Simulation summary

| formula | symmetry | theory | result | expt. |
|---|---|---|---|---|
| ordered K<sub>0.5</sub>Na<sub>0.5</sub>F | I4<sub>1</sub>/amd | r²SCAN | density 2.64 g/cm³; cohesive energy 3.81 eV/atom | - |
| AlGa<sub>2</sub>Ru<sub>2</sub> | I4/mmm | r²SCAN | density 8.94 g/cm³; energy above competing phases 54 meV/atom; cohesive energy 4.87 eV/atom; states at Fermi level 0.34 per eV per atom | - |
| PdB | P6<sub>3</sub>/mmc | GGA-PBE | density 8.93 g/cm³; cohesive energy 5.03 eV/atom; states at Fermi level 0.33 per eV per atom | - |
| NaAlSiS4 | I-4 | r²SCAN | density 2.02 g/cm³; energy above competing phases 74 meV/atom | - |
| VK<sub>3</sub>O<sub>4</sub> | I-42m | r²SCAN | density 2.40 g/cm³; energy above competing phases 71 meV/atom; cohesive energy 4.62 eV/atom | - |
| Ca5As3 | P63/mcm | r²SCAN+rVV10 | density 3.40 g/cm³; energy above competing phases -29 meV/atom; cohesive energy 3.86 eV/atom; states at Fermi level 0.06 per eV per atom | density 3.42 g/cm³ (Mn5Si3 type, X-ray density) |
| InAuLi<sub>2</sub> | F-43m | r²SCAN | density 7.96 g/cm³; cohesive energy 2.77 eV/atom; states at Fermi level 0.29 per eV per atom | - |
| AgRb<sub>3</sub>Br<sub>4</sub> | Pm-3m | GGA-PBEsol | density 4.021 g/cm³; mean distance to the nearest neighbour 3.281 Å; lattice constant a 6.561 Å; mean distance from Rb to its 6 nearest neighbours 3.281 Å; mean distance from Ag to its 6 nearest neighbours 3.281 Å | - |
| Cu<sub>2</sub>RbTe<sub>2</sub> | I4/mmm | GGA-PBEsol | density 6.01 g/cm³; states at Fermi level 0.34 per eV per atom | - |
| NiW<sub>3</sub>B<sub>3</sub> | Cmcm | r²SCAN | density 14.85 g/cm³; cohesive energy 7.17 eV/atom; states at Fermi level 0.281 per eV per atom | - |
| MnLi<sub>3</sub>O<sub>4</sub> | Pmn2<sub>1</sub> | GGA-PBE | density 2.71 g/cm³; energy above competing phases -81 meV/atom; cohesive energy 4.59 eV/atom | - |
| Li<sub>5</sub>BO<sub>4</sub> | Cmcm | r²SCAN+rVV10 | density 2.31 g/cm³; energy above competing phases 45 meV/atom; cohesive energy 4.85 eV/atom | - |
| Y2O2Te | I4/mmm | GGA-PBE | density 5.77 g/cm³; energy above competing phases -89 meV/atom; cohesive energy 6.36 eV/atom | - |
| PtSr<sub>2</sub>H<sub>6</sub> | Cmce | GGA-PBEsol | density 6.02 g/cm³ | - |
| MnSe | R3m | GGA-PBE | density 5.50 g/cm³; energy above competing phases 81 meV/atom; cohesive energy 3.62 eV/atom; states at Fermi level 0.32 per eV per atom | MnSe (Fm-3m): density 5.55 g/cm³ (288 K), cohesive energy 3.52 eV per atom (heats of formation) |
| In<sub>2</sub>Pd<sub>3</sub>K | P6/mmm | r²SCAN | density 7.63 g/cm³; energy above competing phases 30 meV/atom; cohesive energy 3.45 eV/atom; states at Fermi level 0.44 per eV per atom | - |